Calculated properties

Mg5Ag4Ga (No. 123)
functional: r2SCAN
C_abs/V of a small sphere in water (400–700 nm): 11 μm²/μm³
C_abs/V of a small sphere in water (700–1350 nm): 2.0 μm²/μm³

NbNi2Pd (No. 59)
functional: r2SCAN
C_abs/V of a small sphere in water (400–700 nm): 7.7 μm²/μm³
C_abs/V of a small sphere in water (700–1350 nm): 3.1 μm²/μm³

LaIr4Zn (No. 187)
functional: r2SCAN
C_abs/V of a small sphere in water (400–700 nm): 13 μm²/μm³
C_abs/V of a small sphere in water (700–1350 nm): 3.7 μm²/μm³

Fr5Pt3N3 (No. 189)
functional: r²SCAN+rVV10
C_abs/V of a small sphere in water (400–700 nm): 27 μm²/μm³
C_abs/V of a small sphere in water (700–1350 nm): 2.7 μm²/μm³

MoNi6Zn (No. 123)
functional: r2SCAN
C_abs/V of a small sphere in water (400–700 nm): 9.6 μm²/μm³
C_abs/V of a small sphere in water (700–1350 nm): 2.2 μm²/μm³

Nb6O (No. 12)
functional: r2SCAN
C_abs/V of a small sphere in water (400–700 nm): 11 μm²/μm³
C_abs/V of a small sphere in water (700–1350 nm): 3.6 μm²/μm³

YHf5N6 (C2/m)
functional: r2SCAN
C_abs/V of a small sphere in water (400–700 nm): 70 μm²/μm³
C_abs/V of a small sphere in water (700–1350 nm): 0.69 μm²/μm³

BaAgAuZn2 (Imm2)
functional: r2SCAN
C_abs/V of a small sphere in water (400–700 nm): 26 μm²/μm³
C_abs/V of a small sphere in water (700–1350 nm): 4.3 μm²/μm³

RhPt3Si4 (No. 6)
functional: r2SCAN
C_abs/V of a small sphere in water (400–700 nm): 8.7 μm²/μm³
C_abs/V of a small sphere in water (700–1350 nm): 6.6 μm²/μm³

Ag6ZnGa5 (No. 12)
functional: r2SCAN
C_abs/V of a small sphere in water (400–700 nm): 7.7 μm²/μm³
C_abs/V of a small sphere in water (700–1350 nm): 2.3 μm²/μm³

Zr4RhC2 (No. 63)
functional: r2SCAN
C_abs/V of a small sphere in water (400–700 nm): 16 μm²/μm³
C_abs/V of a small sphere in water (700–1350 nm): 5.7 μm²/μm³

Ca3Pd8Cu (No. 160)
functional: r2SCAN
C_abs/V of a small sphere in water (400–700 nm): 22 μm²/μm³
C_abs/V of a small sphere in water (700–1350 nm): 4.9 μm²/μm³

La8Ga2Bi (No. 12)
functional: r2SCAN
C_abs/V of a small sphere in water (400–700 nm): 17 μm²/μm³
C_abs/V of a small sphere in water (700–1350 nm): 4.0 μm²/μm³

Y2Pt3ZnAl4 (P-4m2)
functional: r2SCAN
C_abs/V of a small sphere in water (400–700 nm): 28 μm²/μm³
C_abs/V of a small sphere in water (700–1350 nm): 4.6 μm²/μm³

MoAs2S (No. 12)
functional: r2SCAN
C_abs/V of a small sphere in water (400–700 nm): 9.5 μm²/μm³
C_abs/V of a small sphere in water (700–1350 nm): 4.0 μm²/μm³

Sr2Pd4AlSn3 (No. 115)
functional: r2SCAN
C_abs/V of a small sphere in water (400–700 nm): 37 μm²/μm³
C_abs/V of a small sphere in water (700–1350 nm): 5.4 μm²/μm³

Zr2RhSi (Amm2)
functional: r2SCAN
C_abs/V of a small sphere in water (400–700 nm): 14 μm²/μm³
C_abs/V of a small sphere in water (700–1350 nm): 4.0 μm²/μm³

CuAsBr (No. 166)
functional: r²SCAN+rVV10
C_abs/V of a small sphere in water (400–700 nm): 8.7 μm²/μm³
C_abs/V of a small sphere in water (700–1350 nm): 4.4 μm²/μm³

Mo3RhB3 (Cmcm)
functional: r2SCAN
C_abs/V of a small sphere in water (400–700 nm): 12 μm²/μm³
C_abs/V of a small sphere in water (700–1350 nm): 3.2 μm²/μm³

BaMg2Ag2 (No. 139)
functional: r2SCAN
C_abs/V of a small sphere in water (400–700 nm): 32 μm²/μm³
C_abs/V of a small sphere in water (700–1350 nm): 4.1 μm²/μm³

Sc8C3S4F (No. 166)
functional: r2SCAN
C_abs/V of a small sphere in water (400–700 nm): 13 μm²/μm³
C_abs/V of a small sphere in water (700–1350 nm): 15 μm²/μm³

YIrAl2 (Cmcm)
functional: r2SCAN
C_abs/V of a small sphere in water (400–700 nm): 18 μm²/μm³
C_abs/V of a small sphere in water (700–1350 nm): 6.2 μm²/μm³

SrPd4Sn2 (No. 136)
functional: r2SCAN
C_abs/V of a small sphere in water (400–700 nm): 24 μm²/μm³
C_abs/V of a small sphere in water (700–1350 nm): 5.2 μm²/μm³

La2Pd5Sn2 (No. 123)
functional: r2SCAN
C_abs/V of a small sphere in water (400–700 nm): 19 μm²/μm³
C_abs/V of a small sphere in water (700–1350 nm): 5.7 μm²/μm³

NpCr2Si2C (No. 123)
functional: r2SCAN
C_abs/V of a small sphere in water (400–700 nm): 12 μm²/μm³
C_abs/V of a small sphere in water (700–1350 nm): 4.8 μm²/μm³

LaScSi3 (No. 63)
functional: r2SCAN
C_abs/V of a small sphere in water (400–700 nm): 17 μm²/μm³
C_abs/V of a small sphere in water (700–1350 nm): 4.9 μm²/μm³

Ca3Pd8Au (R3m)
functional: r2SCAN
C_abs/V of a small sphere in water (400–700 nm): 21 μm²/μm³
C_abs/V of a small sphere in water (700–1350 nm): 5.1 μm²/μm³

La2Au2Bi (No. 127)
functional: r²SCAN+rVV10
C_abs/V of a small sphere in water (400–700 nm): 17 μm²/μm³
C_abs/V of a small sphere in water (700–1350 nm): 5.5 μm²/μm³

Tm6Ni2Sn (No. 71)
functional: r2SCAN
C_abs/V of a small sphere in water (400–700 nm): 17 μm²/μm³
C_abs/V of a small sphere in water (700–1350 nm): 5.7 μm²/μm³

Ca7Bi3O2 (No. 65)
functional: r²SCAN+rVV10
C_abs/V of a small sphere in water (400–700 nm): 8.4 μm²/μm³
C_abs/V of a small sphere in water (700–1350 nm): 7.5 μm²/μm³

Mg2Pd4CuSb (No. 166)
functional: r2SCAN
C_abs/V of a small sphere in water (400–700 nm): 25 μm²/μm³
C_abs/V of a small sphere in water (700–1350 nm): 6.1 μm²/μm³

La3Ag2Ga4 (No. 12)
functional: r2SCAN
C_abs/V of a small sphere in water (400–700 nm): 17 μm²/μm³
C_abs/V of a small sphere in water (700–1350 nm): 4.1 μm²/μm³